Calculated properties

## cubic V2SnO7 (space group #205)
r²SCAN+U results
bulk modulus: 67 GPa

## NiGe4 (space group P4/mmm)
r²SCAN+rVV10 results
resistivity times mean free path along worst axis: 10.3 ×10⁻¹⁶ Ω m²

## trigonal SnK2S6O21 (space group #147), oxygen monovacancy (V_O), Wyckoff site 6g, x = 0.18, y = 0.75, z = 0.47, growth conditions minimizing the defect's E_form
r²SCAN with HSE06 band edges results
remark: further charges may be stable
formation energy with Fermi level at valence band top (charge +1): -0.49 eV
formation energy with Fermi level at valence band top (charge 0): 0.53 eV

## MoBSe3 (space group P-3m1)
r²SCAN+rVV10 results
bulk modulus: 50 GPa

## tetragonal Al2La8Ba2Sb2O3 (space group #123)
r²SCAN+rVV10 results
shear modulus: 31 GPa
Young's modulus: 80 GPa

## BaPd2In (space group Pmmn)
DFT (r2SCAN) results
interband ε2 (3 eV): 7.1
interband ε2 (5 eV): 4.0

## orthorhombic Cu7Pt5 (space group #65), fixed Ni5Cu7 cell
DFT (PBEsol) results
bulk modulus: 510 GPa

## rhombohedral In4Sc2YLa (space group #166)
DFT (r2SCAN) results
remark: metallic, and in good metals electrons carry most of the heat
bulk over shear modulus: 2.83
longitudinal sound speed: 3.81 km/s
transverse sound speed: 1.87 km/s
mean sound speed: 2.10 km/s
Debye temperature: 212 K
minimum lattice thermal conductivity: 0.48 W/(m K)

## rhombohedral SnCr3Na3O8 (space group #166)
r²SCAN+U results
net magnetic moment: 0.00 μB/atom

## La3Zn2Ga4 (space group C2/m)
DFT (r2SCAN) results
resistivity times mean free path along worst axis: 43.7 ×10⁻¹⁶ Ω m²

## PdTi4S8 (space group C2/m)
DFT (r2SCAN) results
electrons per atom (filled shells, Pd 4d): 8.9
band centre from the Fermi level (filled shells, Pd 4d): -3.02 eV
electrons per atom (filled shells, Ti 3d): 2.7
band centre from the Fermi level (filled shells, Ti 3d): -3.44 eV
electrons per atom (filled shells, S 3p): 4.6
band centre from the Fermi level (filled shells, S 3p): -3.69 eV

## LaW2Ge2C (space group P4/mmm)
DFT (r2SCAN) results
colour CIELAB (L*): 77
colour CIELAB (a*): -5
colour CIELAB (b*): 10
colour CIELAB (C*): 11

## Fr3PoF8 (space group I-42m)
hybrid DFT (HSE06) results
calculated band gap: 0.86 eV

## trigonal Cs3Sb2Br9 (space group #164), temperature: 300, bands: hse06, carriers: holes, doping: 19
strained cells' stresses (r²SCAN+rVV10) results
longitudinal modulus, as AMSET was given it: 27 GPa

## rhombohedral La8SiBi3Te4 (space group #166)
r²SCAN+rVV10 results
shear modulus: 31.2 GPa
Young's modulus: 79.2 GPa
Poisson ratio: 0.27
density: 6.86 g/cm³
hydrostatic bulk modulus: 56.7 GPa
universal anisotropy index: 2.0

## rock-salt PbSe, lead-site lithium (Li_Pb), under the most favorable growth conditions for the defect
r²SCAN+rVV10 with HSE06 band edges results
formation energy with Fermi level in mid gap: -0.19 eV

## orthorhombic Cu2CaSi (space group #63)
DFT (r2SCAN) results
quadrupole coupling size (Cu): 16.0 MHz
highest NQR line (Cu): 8.36 MHz
field gradient Vzz (Si): 1.33 ×10²¹ V/m²
field gradient's asymmetry (Si): 0.06

## SrO (space group P42/mnm), on the lattice of BaO
GW (G0W0@HSE06) results
calculated band gap: 3.89 eV
experiment: unstrained SrO (Fm-3m): band gap 5.8 eV

## tetragonal RhFe3 (space group #123)
DFT (r2SCAN) results
unscreened plasma energy of free electrons: 5.29 eV
least unscreened plasma energy over polarisations: 5.19 eV
lowest plasmon: 8.82 eV
sunlight absorbed by an opaque piece: 39 %
daylight through a 10 nm film: 17 %
width of hyperbolic range: 0.00 eV

## tetragonal Ga2ScYN4 (space group #99)
LC-ωPBE results
lowest optical phonon at the zone centre (negative if imaginary): -272.7 cm⁻¹

## trigonal V2FeBaAgNaO8 (space group #156), under biaxial strain of +2% in the (0001) plane, other dimensions fixed
HSE06+BSE results
remark: doubtful: a missing or small moment may come from starting with too little spin, or none
energy of the lowest bright exciton: 2.547 eV

## tetragonal RhSbO4 (space group #109)
hybrid DFT (HSE06) results
calculated least direct gap: 2.15 eV
calculated band gap with spin-orbit coupling: 1.98 eV
calculated least direct gap with spin-orbit coupling: 2.14 eV

## orthorhombic La2LiGe6 (space group #38)
r²SCAN, from the optical spectrum results
plasma energy of the free electrons: 3.80 eV

## NiInO3 (space group P63/mmc)
DFT (r2SCAN) results
net magnetic moment: 0.00 μB/atom